Computed values

crystal & symmetry & functional & remark & result \\
\hline
Au$_2$BaSiTe$_4$ & I222 & r²SCAN+rVV10 & - & unit-cell volume (16 atoms) 519.0 Å³ \\
Mn$_2$NiTe$_4$ & Fd$\bar{3}$m & PBE & doubtful & unit cell volume (56 atoms) 1378 Å³ \\
LiHg2GaTe4 & I-42m & r2SCAN & - & unit cell volume (Z = 2) 523.6 Å³ \\
Ga$_6$Au$_5$Ag$_3$ & Amm2 & PBEsol & - & volume of the unit cell (Z = 2) 475.1 Å³; volume per atom 16.97 Å³ \\
AlMg$_2$CuTe$_4$ & I$\bar{4}$ & r²SCAN+rVV10 & - & unit cell volume (16 atoms) 481.3 Å³ \\
CdI2-type HfS$_2$ & - & PET-MAD-S 1.6+D3(BJ) (machine-learned potential) & - & volume of the unit cell (3 atoms) 67.04 Å³ \\
rock-salt KBr & Fm-3m & SCAN & - & volume of the conventional unit cell (8 atoms) 284.5 Å³ \\
AlPt$_2$Ti$_2$P & R3m & LDA & - & cell volume (hexagonal axes, Z = 3) 297.5 Å³ \\
CoNi & R-3m & r2SCAN & - & cell volume V (hexagonal axes, Z = 3) 63.60 Å³ \\
SnZnCdMgS$_4$ & I$\bar{4}$ & r2SCAN & - & unit cell volume (Z = 2) 396.7 Å³ \\
Ca$_2$Ba$_2$IBr$_7$ & Cm & PET-OMat-S+D3(BJ) (machine-learned potential) & - & volume of the conventional unit cell 918.7 Å³; number of formula units Z 2; volume per atom 38.28 Å³ \\
SnGe2N4 & Pm & MACE-MPA-0 (machine-learned potential) & - & cell volume (14 atoms) 197.2 Å³; volume per atom 14.08 Å³ \\
Pt$_5$Ge$_2$ & C2/c & r2SCAN & - & unit cell volume 453.9 Å³; number of atoms in the cell 28 \\
ZrSnO4 & Cmmm & r2SCAN & - & cell volume 150.2 Å³; number of atoms in the cell 12; volume per atom 12.52 Å³ \\
BiSr$_2$I & Fd$\bar{3}$m & r²SCAN+rVV10 & - & unit cell volume 2584 Å³; number of formula units Z 16; volume per atom 40.38 Å³ \\
Y$_2$O$_3$ & R$\bar{3}$c & PBE & - & volume of the unit cell (hexagonal axes) 443.3 Å³; number of formula units Z 6 \\
RbBO$_2$ & R$\bar{3}$c & r2SCAN & - & unit cell volume (hexagonal axes) 1161 Å³; number of formula units Z 18 \\
Ca4LaAg5 & P4/mmm & r2SCAN & - & volume of the conventional unit cell 255.5 Å³; number of formula units Z 1 \\
Sn2SO5 & P-421c & r2SCAN & - & unit-cell volume (Z = 8) 1081 Å³ \\
Sc$_5$AsTe$_5$ & C2/m & r2SCAN & - & cell volume V (Z = 2) 581.0 Å³ \\
CrRbCs$_2$F$_6$ & Fm$\bar{3}$m & r²SCAN+rVV10 & - & volume of the unit cell 752.3 Å³; number of atoms in the cell 40; volume per atom 18.81 Å³ \\
HfTi2V2N5 & R3m & MACE-MPA-0 (machine-learned potential) & - & unit-cell volume (hexagonal axes) 291.7 Å³; number of formula units Z 3; volume per atom 9.723 Å³ \\
TiTa$_2$CN$_2$ & Pm & r2SCAN & - & volume of the conventional unit cell (6 atoms) 67.85 Å³ \\
ZnRh$_3$La$_2$As$_4$ & P$\bar{4}$m2 & r2SCAN & - & volume of the unit cell 189.5 Å³; number of formula units Z 1 \\